{"compound": "Nb₃Mo₂WRu₃Ni₃", "space_group": "P1̄, #2", "method": "LDA", "remark": "doubtful: it includes the strain energy of another functional's geometry", "energy of mixing from NbMoRuNi and NbWRuNi in the Pmmm structure [meV/atom]": -0.780}